First-principles data

eta-W3Mn3C by r2SCAN → rms displacement along one axis at 298 K (W) 0.056 Å, rms displacement along one axis at 298 K (Mn) 0.060 Å, rms displacement along one axis at 298 K (C) 0.061 Å
monoclinic As2Te3, Mg atom occupying an As lattice site, Wyck. 4i, x/a = 0.29, y/b = 0, z/c = 0.86 by r2SCAN+rVV10 with HSE06 band edges → transition level above valence band (0/-1) 0.00 eV, transition level below conduction band (0/-1) 0.76 eV
monoclinic CoInCu4 (Pm, no. 6) by PBEsol → volume 12.7 Å³ per atom
β-AlGaO3/β-Al0.25In0.25Ga1.5O3 on β-Ga2O3(−201) by a dielectric-dependent hybrid + spin-orbit coupling (remark: this method failed a lab check: barrier for holes) → hole barrier from the first layer into the second -0.303 eV
orthorhombic CdBeS2 (Pna21, no. 33), S self-interstitial, at the allowed chemical potentials that minimize its formation energy by r2SCAN with HSE06 band edges → formation energy with Fermi level at valence band top (charge +2) 0.91 eV, formation energy with Fermi level at valence band top (charge +1) 1.37 eV, formation energy with Fermi level at valence band top (charge 0) 2.11 eV, formation energy with Fermi level at valence band top (charge -1) 5.82 eV, formation energy with Fermi level at valence band top (charge -2) 8.56 eV
Fr2HgPdCl6 (I4/mmm) by r2SCAN+rVV10 → volume 29.5 Å³ per atom
CaLa3Mg2 (P4/mmm) by r2SCAN → field gradient Vzz (Ca) 0.55 ×10²¹ V/m², field gradient's asymmetry (Ca) 0.00, quadrupole coupling size (Ca) 0.546 MHz, highest NQR line (Ca) 0.117 MHz, field gradient Vzz (Mg) 0.09 ×10²¹ V/m², field gradient's asymmetry (Mg) 0.00
rhombohedral ZnAlPS (R3m, no. 160), neutral Zn monovacancy, Zn-rich conditions by r2SCAN → defect formation energy 3.62 eV